DFT results

PBE gives KYO2 [R-3m] a mass per unit volume of 4.05 g/cm³, an E<sub>compound</sub> − E<sub>competing</sub> phases of -112 meV/atom and an atomisation energy per atom of 5.58 eV atom⁻¹.
r2SCAN predicts that Li2CaSn [Fm-3m] has a mass per unit volume of 3.46 g/cm³, an E<sub>compound</sub> − E<sub>competing</sub> phases of -53 meV/atom, an atomisation energy per atom of 2.70 eV atom⁻¹ and a DOS at the Fermi level of 0.02 per eV per atom.
r2SCAN predicts that NaZn<sub>3</sub>ScS<sub>5</sub> [R3m] has a mass per unit volume of 3.54 g/cm³, an E<sub>compound</sub> − E<sub>competing</sub> phases of 32 meV/atom and an atomisation energy per atom of 3.79 eV atom⁻¹.
r2SCAN gives CaNi<sub>2</sub>As<sub>2</sub> [I4/mmm] a mass per unit volume of 6.25 g/cm³, an E<sub>compound</sub> − E<sub>competing</sub> phases of -20 meV/atom, an atomisation energy per atom of 4.15 eV atom⁻¹ and a DOS at the Fermi level of 0.46 per eV per atom.
PBEsol predicts that cubic boron arsenide (+2.4% biaxial strain parallel to (110)) has a mass per unit volume of 5.002 g/cm³, a mean NN distance of 2.085 angstrom, a shortest bond length from As to its first coordination sphere of 2.085 angstrom, a distance from As to its farthest first-shell neighbor of 2.113 angstrom and an ε<sub>⊥</sub> (normal to the (110) plane) of -0.629 %. When unstrained BAs (zincblende, F-43m) is measured, the density is 5.22 g/cm³ (300 K).
r2SCAN+U predicts that Li<sub>2</sub>CoTeO<sub>6</sub> [P1] has a mass per unit volume of 4.85 g/cm³ and an E<sub>compound</sub> − E<sub>competing</sub> phases of 28 meV/atom.
r2SCAN predicts that LuPtSn [P-62m] has a mass per unit volume of 13.01 g/cm³, an E<sub>compound</sub> − E<sub>competing</sub> phases of -137 meV/atom, an atomisation energy per atom of 5.55 eV atom⁻¹ and a DOS at the Fermi level of 0.29 per eV per atom.
r2SCAN predicts that Li<sub>2</sub>ZnO<sub>2</sub> [Pna2<sub>1</sub>] has a mass per unit volume of 3.98 g/cm³, an E<sub>compound</sub> − E<sub>competing</sub> phases of 53 meV/atom and an atomisation energy per atom of 3.87 eV atom⁻¹.
r2SCAN predicts that Ba<sub>2</sub>MgO<sub>3</sub> [Immm] has a mass per unit volume of 5.44 g/cm³ and an atomisation energy per atom of 5.03 eV atom⁻¹.
r2SCAN gives Sm<sub>2</sub>CoCrO<sub>6</sub> [P2<sub>1</sub>/c] a mass per unit volume of 7.69 g/cm³ and an E<sub>compound</sub> − E<sub>competing</sub> phases of 2 meV/atom.
r2SCAN+rVV10 gives K<sub>3</sub>Nb<sub>3</sub>O<sub>6</sub>(BO<sub>3</sub>)<sub>2</sub> [P31m] a mass per unit volume of 3.85 g/cm³, an E<sub>compound</sub> − E<sub>competing</sub> phases of 4 meV/atom and an atomisation energy per atom of 6.28 eV atom⁻¹.
r2SCAN+rVV10 gives Na2BeI4 [Fd-3m] a mass per unit volume of 4.12 g/cm³, an E<sub>compound</sub> − E<sub>competing</sub> phases of 58 meV/atom and an atomisation energy per atom of 2.77 eV atom⁻¹.